Computed values

formula, space group, case, method, remark, result, measured
rhombohedral AlGaAg2, R3m, -, r2SCAN, -, ΔE_hull 57 meV per atom; cohesive energy (E_coh) 3.03 eV per atom; DOS(EF) 0.29 per eV per atom; bare electronic specific heat coefficient γ 2.72 mJ/(mol K²); calculated density 7.75 g/cc, -
cubic AgIrSc2, Fm-3m, -, PBEsol, -, frequency of the lowest Γ-point optical mode (negative values denote imaginary frequencies) 90.99 cm-1; isotropically averaged linear thermal expansion coefficient (TEC) at 300 K 10.88 ×10⁻⁶ K⁻¹; thermodynamic Grüneisen parameter γth at 300 K 1.926; heat capacity at 300 K under constant pressure 98.20 J/(mol K); entropy at 298.15 K 149.32 J/(mol K), -
a-Ti0.53Zr0.47, -, -, r2SCAN, a learned potential made the glass; some cells are partly ordered, Fermi-level density of states 1.2 per eV per atom; bare electronic specific heat coefficient 3.5 ×10⁻⁴ k_B/K per atom, -
orthorhombic Au3AgLa4, Pmm2, -, r2SCAN, -, ΔE_hull 2 meV per atom; cohesive energy (E_coh) 4.35 eV per atom; DOS(EF) 0.64 per eV per atom; bare electronic specific heat coefficient γ 12.08 mJ/(mol K²); calculated density 9.31 g/cc; formation energy with SOC -0.763 eV per atom, -
trigonal W2PtCoP4, P-3m1, on the lattice of CoNiW2P4, PBEsol+DMFT, -, electronic heat capacity coefficient 6.496 mJ/(mol K²), -
Ta3NbC4, Fmm2, -, PBEsol+DMFT, -, electronic heat capacity coefficient 16.304 mJ/(mol K²), -
monoclinic FeNi2Te6, C2/m, -, r2SCAN+rVV10, -, ΔE_hull 31 meV per atom; cohesive energy (E_coh) 3.47 eV per atom; DOS(EF) 0.43 per eV per atom; bare electronic specific heat coefficient γ 9.09 mJ/(mol K²); calculated density 7.52 g/cc; formation energy with SOC -0.167 eV per atom, -
monoclinic titanium dioxide (TiO2), C2/m, -, "r2SCAN, harmonic, at constant volume", -, r²SCAN-calculated harmonic lattice heat capacity Cv at 298 K 54.6 J/(mol K), TiO2 (phase not stated): heat capacity 56.7 J/(mol K) (298 K)
tetragonal Sc5AuSe4, I4/m, -, r2SCAN, -, ΔE_hull 22 meV per atom; cohesive energy (E_coh) 4.99 eV per atom; DOS(EF) 0.31 per eV per atom; bare electronic specific heat coefficient γ 7.3 mJ/(mol K²); calculated density 5.91 g/cc; formation energy with SOC -1.631 eV per atom, -
tetragonal AlPdRhZr, I-4m2, -, r2SCAN, -, ΔE_hull 58 meV per atom; cohesive energy (E_coh) 5.60 eV per atom; DOS(EF) 0.23 per eV per atom; bare electronic specific heat coefficient γ 2.20 mJ/(mol K²); calculated density 8.51 g/cc, -
NdRh2B2C, I4/mmm, -, r2SCAN, -, ΔE_hull 0.0 meV per atom; DOS(EF) 0.32 per eV per atom; bare electronic specific heat coefficient γ 4.50 mJ/(mol K²); calculated density 8.39 g/cc, -
Al3NiS6, R-3, -, PBEsol+DMFT, -, electronic heat capacity coefficient 17.68 mJ/(mol K²), -
compound Ag2Ga, -, -, r2SCAN, -, volume change on formation from the elements -6.49 %; enthalpy of formation -3.12 kJ/mol; energy relative to competing phases -3.0 kJ/mol; elastic modulus 75.9 GPa; bulk modulus 97 GPa; rigidity modulus 28 GPa, -
In2F3, C2/m, -, r2SCAN, -, 50 K vibrational entropy 26.5 J/(mol K); 100 K vibrational entropy 66.5 J/(mol K); 200 K vibrational entropy 129.5 J/(mol K); 298 K vibrational entropy 174.0 J/(mol K); 600 K vibrational entropy 257.0 J/(mol K); 1000 K vibrational entropy 320.0 J/(mol K), -
Fe3IrSi4, R3, -, r2SCAN, -, ΔE_hull 35 meV per atom; cohesive energy (E_coh) 5.34 eV per atom; DOS(EF) 0.46 per eV per atom; bare electronic specific heat coefficient γ 8.72 mJ/(mol K²); calculated density 8.38 g/cc; formation energy with SOC -0.356 eV per atom, -
tetragonal AuSrSi3, I4mm, -, r2SCAN, -, superconducting gap parameter Δ 0.20 meV; superconducting gap spread 52 %; London penetration length 47 nm; coherence length 630 nm; electronic specific heat coefficient γ including electron-phonon enhancement 4.3 mJ/(K² mol of formula units); density of states at the Fermi level for both spins 0.24 per eV per atom, "Sommerfeld coefficient 6 mJ/(mol K²) (BaNiSn3 type, polycrystal, specific heat)"